## cerussite (PbCO₃)
r2SCAN+rVV10 results
density: 6.73 g/cc
atomisation energy per atom: 5.40 eV per atom
observed: density = 6.6 g/cm³ (cerussite, average for mineral), cohesive energy = 2358.3 kJ/mol (standard enthalpy of atomisation at 298 K)

## ordered Sr₀.₅Ca₀.₅TiO₃ (#31)
r2SCAN+rVV10 results
density: 4.62 g/cc
signed distance to the hull of all other phases (positive above): 14 meV per atom
atomisation energy per atom: 6.61 eV per atom

## IrLi₂H₂ (#139)
DFT-r2SCAN results
density: 7.70 g/cc
signed distance to the hull of all other phases (positive above): 110 meV per atom
atomisation energy per atom: 3.34 eV per atom
N(EF): 0.21 per eV per atom

## Li2ZnH4 (Fd-3m)
DFT-r2SCAN results
density: 2.30 g/cc
atomisation energy per atom: 2.25 eV per atom

## Cr₂MgS₄ (#227)
DFT-r2SCAN results
density: 3.23 g/cc
signed distance to the hull of all other phases (positive above): -23 meV per atom
atomisation energy per atom: 4.18 eV per atom

## Bi₂HgCs₄ (#12)
r2SCAN+rVV10 results
density: 5.57 g/cc
signed distance to the hull of all other phases (positive above): 9 meV per atom
atomisation energy per atom: 1.80 eV per atom

## LiZnGe (F-43m)
DFT-r2SCAN results
density: 4.66 g/cc
atomisation energy per atom: 2.47 eV per atom
N(EF): 0.372 per eV per atom

## CsBrF₂ (#123)
r2SCAN+rVV10 results
density: 4.07 g/cc
signed distance to the hull of all other phases (positive above): -1 meV per atom
atomisation energy per atom: 2.91 eV per atom

## Sr2MnPdO5 (P4/mmm)
DFT-r2SCAN results
density: 6.12 g/cc
signed distance to the hull of all other phases (positive above): 89 meV per atom
atomisation energy per atom: 5.02 eV per atom
N(EF): 0.13 per eV per atom

## MgKP (#129)
r2SCAN+rVV10 results
density: 2.13 g/cc
signed distance to the hull of all other phases (positive above): -172 meV per atom
atomisation energy per atom: 2.91 eV per atom

## InZr₃N (#221)
DFT-r2SCAN results
density: 7.29 g/cc
signed distance to the hull of all other phases (positive above): 98 meV per atom
atomisation energy per atom: 5.81 eV per atom
N(EF): 0.81 per eV per atom

## MnCoF₄ (#10)
r2SCAN+U results
density: 4.29 g/cc
signed distance to the hull of all other phases (positive above): 32 meV per atom